{"formula": "triclinic C22H30N2O12", "sg": "P-1", "xc": "r2SCAN+rVV10", "effective hole mass 11° away from the [1−1−1] direction [m_0]": 19}
{"formula": "monoclinic Rb3Ca2CuCl9", "sg": "C2/m", "xc": "r2SCAN+rVV10", "hole effective mass along b [m_0]": 2.7, "effective hole mass 14° away from the [10−1] direction [m_0]": 26}
{"formula": "orthorhombic KNaPdTe2", "sg": "Cmc21", "xc": "r2SCAN+rVV10", "mh* along c [m_0]": 0.81, "hole effective mass along b [m_0]": 1.2, "mh* (∥ a) [m_0]": 1.7}
{"formula": "monoclinic NiIr2F8", "sg": "C2/m", "xc": "r2SCAN+U", "mh* along c [m_0]": 1.3, "hole effective mass along b [m_0]": 22}
{"formula": "monoclinic Li3Pb2NpS6", "sg": "C2/m", "xc": "r²SCAN", "hole effective mass along b [m_0]": 0.93, "hole mass 11° off the bc-plane normal [m_0]": 1.9, "hole band mass in a direction inclined at 11° to [001] [m_0]": 4.4}
{"formula": "RbNaHfBr6", "sg": "P-31c", "xc": "r2SCAN+rVV10", "ab-plane hole mass [m_0]": 19, "mh* along c [m_0]": 11}
{"formula": "Ba4SeS3", "sg": "Cmmm", "xc": "r2SCAN+rVV10", "mh* (∥ a) [m_0]": 0.85, "mh* along c [m_0]": 0.91, "hole effective mass along b [m_0]": 1.0}
{"formula": "triclinic C14H18Br2N2S2", "sg": "P-1", "xc": "r2SCAN+rVV10", "effective hole mass 4° away from the [1−10] direction [m_0]": 1.5, "effective hole mass 24° away from the [110] direction [m_0]": 10, "valence-band hole effective mass at an angle of 8° to the reciprocal axis c* [m_0]": 34}
{"formula": "RbLiDy2O4", "sg": "Cmcm", "xc": "r²SCAN", "mh* along c [m_0]": 2.6, "mh* (∥ a) [m_0]": 5.2, "hole effective mass along b [m_0]": 21}
{"formula": "Sr4GeTeI2", "sg": "P2/m", "xc": "r2SCAN+rVV10", "hole effective mass along b [m_0]": 0.29, "effective hole mass 4° away from the [101] direction [m_0]": 5.4, "effective hole mass 4° away from the [10−1] direction [m_0]": 29}
{"formula": "AlOCl", "sg": "Pca21", "xc": "r2SCAN+rVV10", "mh* (∥ a) [m_0]": 1.5, "mh* along c [m_0]": 2.2, "hole effective mass along b [m_0]": 7.0}
{"formula": "trigonal ordered LiBa0.5Sr0.5As0.5P0.5", "sg": "P3m1", "xc": "r²SCAN", "ab-plane hole mass [m_0]": 0.59, "mh* along c [m_0]": 0.52}